Computed values

monoclinic NaSr₄Sb₃O₁₂ [P2₁/c], 600 K by DFT-r2SCAN → lattice thermal conductivity within one 100 nm grain (a) 1.4 W/(m K), lattice thermal conductivity within one 100 nm grain (b) 1.4 W/(m K), lattice thermal conductivity within one 100 nm grain (c) 1.4 W/(m K)
triclinic CsSnSe₂S [P-1], 300 K by r2SCAN+rVV10 → lattice thermal conductivity within one 100 nm grain (a) 1.0 W/(m K), lattice thermal conductivity within one 100 nm grain (b) 0.71 W/(m K), lattice thermal conductivity within one 100 nm grain (c) 0.41 W/(m K)
triclinic SrZnMn(PO₄)₂ [P-1], 300 K by r2SCAN+U → lattice thermal conductivity within one 100 nm grain (a) 1.9 W/(m K), lattice thermal conductivity within one 100 nm grain (b) 1.7 W/(m K), lattice thermal conductivity within one 100 nm grain (c) 1.7 W/(m K)
tetragonal AgCuHgSiS₄ [I-4], 300 K by DFT-r2SCAN → lattice thermal conductivity within one 100 nm grain (a) 0.72 W/(m K), lattice thermal conductivity within one 100 nm grain (b) 0.72 W/(m K), lattice thermal conductivity within one 100 nm grain (c) 0.43 W/(m K)
rhombohedral Mg₃MoO₆ [R3], 600 K by DFT-r2SCAN → lattice thermal conductivity within one 100 nm grain (a) 3.0 W/(m K), lattice thermal conductivity within one 100 nm grain (b) 3.0 W/(m K), lattice thermal conductivity within one 100 nm grain (c) 2.6 W/(m K)
rhombohedral ZnPdO₃ [R-3], 300 K by DFT-r2SCAN → lattice thermal conductivity within one 100 nm grain (a) 7.6 W/(m K), lattice thermal conductivity within one 100 nm grain (b) 7.6 W/(m K), lattice thermal conductivity within one 100 nm grain (c) 4.6 W/(m K)
orthorhombic NaBaP₃O₉ [P2₁2₁2₁], 600 K by DFT-r2SCAN → lattice thermal conductivity within one 100 nm grain (b) 0.78 W/(m K)
monoclinic NbOI₃ [C2], 300 K by r2SCAN+rVV10 → lattice thermal conductivity within one 100 nm grain (a) 0.36 W/(m K), lattice thermal conductivity within one 100 nm grain (b) 6.5 W/(m K), lattice thermal conductivity within one 100 nm grain (c) 0.37 W/(m K)
orthorhombic Na₂PdS₂ [Cmc2₁], 300 K by DFT-r2SCAN → lattice thermal conductivity within one 100 nm grain (a) 4.7 W/(m K), lattice thermal conductivity within one 100 nm grain (b) 0.92 W/(m K), lattice thermal conductivity within one 100 nm grain (c) 0.85 W/(m K)
SrTiSi2O7 [Cmcm], at 600 K by DFT-r2SCAN → lattice thermal conductivity within one 100 nm grain (a) 2.8 W/(m K), lattice thermal conductivity within one 100 nm grain (b) 1.3 W/(m K), lattice thermal conductivity within one 100 nm grain (c) 3.0 W/(m K)
orthorhombic KCuO₂ [Cmcm], 600 K by DFT-r2SCAN → lattice thermal conductivity within one 100 nm grain (a) 0.71 W/(m K), lattice thermal conductivity within one 100 nm grain (b) 1.3 W/(m K), lattice thermal conductivity within one 100 nm grain (c) 6.4 W/(m K)
rhombohedral Cu₃TaTeSe₃ [R3m], 300 K by DFT-r2SCAN → lattice thermal conductivity within one 100 nm grain (a) 2.2 W/(m K), lattice thermal conductivity within one 100 nm grain (b) 2.2 W/(m K), lattice thermal conductivity within one 100 nm grain (c) 2.3 W/(m K)
rhombohedral Sc₂CF₂ [R-3m], 600 K by r2SCAN+rVV10 → lattice thermal conductivity within one 100 nm grain (a) 11 W/(m K), lattice thermal conductivity within one 100 nm grain (b) 11 W/(m K), lattice thermal conductivity within one 100 nm grain (c) 1.4 W/(m K)
trigonal SrMgNiF₆ [P-31c], 300 K by r2SCAN+U → lattice thermal conductivity within one 100 nm grain (a) 3.6 W/(m K), lattice thermal conductivity within one 100 nm grain (b) 3.6 W/(m K), lattice thermal conductivity within one 100 nm grain (c) 2.9 W/(m K)
MgCdZn2S4 [I-42m], at 300 K by DFT-r2SCAN → lattice thermal conductivity within one 100 nm grain (a) 4.5 W/(m K), lattice thermal conductivity within one 100 nm grain (b) 4.5 W/(m K), lattice thermal conductivity within one 100 nm grain (c) 3.6 W/(m K)
orthorhombic SrScO(BO₃) [Pnma], 300 K by DFT-r2SCAN → lattice thermal conductivity within one 100 nm grain (a) 3.0 W/(m K), lattice thermal conductivity within one 100 nm grain (b) 6.4 W/(m K), lattice thermal conductivity within one 100 nm grain (c) 2.9 W/(m K)
rhombohedral Ag₃VSeS₃ [R3m], 300 K by r2SCAN+rVV10 → lattice thermal conductivity within one 100 nm grain (a) 0.84 W/(m K), lattice thermal conductivity within one 100 nm grain (b) 0.84 W/(m K), lattice thermal conductivity within one 100 nm grain (c) 0.80 W/(m K)
rhombohedral Na₄La₃CeS₈ [R-3m], 600 K by r2SCAN+rVV10 → lattice thermal conductivity within one 100 nm grain (a) 1.7 W/(m K), lattice thermal conductivity within one 100 nm grain (b) 1.7 W/(m K), lattice thermal conductivity within one 100 nm grain (c) 0.71 W/(m K)
monoclinic SiPN₃ [Cc], 600 K by DFT-r2SCAN → lattice thermal conductivity within one 100 nm grain (a) 18 W/(m K), lattice thermal conductivity within one 100 nm grain (b) 19 W/(m K), lattice thermal conductivity within one 100 nm grain (c) 18 W/(m K)
triclinic RuP₃O₉ [P-1], 600 K by DFT-r2SCAN → lattice thermal conductivity within one 100 nm grain (a) 2.4 W/(m K), lattice thermal conductivity within one 100 nm grain (b) 2.4 W/(m K), lattice thermal conductivity within one 100 nm grain (c) 2.3 W/(m K)
monoclinic NiSiSe₃ [C2/m], 600 K by r2SCAN+rVV10 → lattice thermal conductivity within one 100 nm grain (a) 0.38 W/(m K), lattice thermal conductivity within one 100 nm grain (b) 9.5 W/(m K), lattice thermal conductivity within one 100 nm grain (c) 0.46 W/(m K)
hexagonal Ba₂Zn₂Sb₂O [P6₃/mmc], 600 K by r2SCAN+rVV10 → lattice thermal conductivity within one 100 nm grain (a) 1.5 W/(m K), lattice thermal conductivity within one 100 nm grain (b) 1.5 W/(m K), lattice thermal conductivity within one 100 nm grain (c) 1.1 W/(m K)
orthorhombic LaScTe₃ [Pnma], 300 K by r2SCAN+rVV10 → lattice thermal conductivity within one 100 nm grain (a) 1.1 W/(m K), lattice thermal conductivity within one 100 nm grain (b) 0.92 W/(m K), lattice thermal conductivity within one 100 nm grain (c) 0.76 W/(m K)
monoclinic CoTi₂O₂(PO₄)₂ [P2₁/c], 600 K by r2SCAN+U → lattice thermal conductivity within one 100 nm grain (a) 2.6 W/(m K), lattice thermal conductivity within one 100 nm grain (b) 2.3 W/(m K), lattice thermal conductivity within one 100 nm grain (c) 2.5 W/(m K)